Calculated properties

monoclinic FeGe(100) slab by RPBE -> RPBE adsorption energy of O 0.13 eV, RPBE adsorption energy of C 2.62 eV, ΔE_C* − ΔE_O* (RPBE) 2.48 eV
CdGa3GeY2(010) slab (Cmcm) by RPBE -> RPBE adsorption energy of O -0.73 eV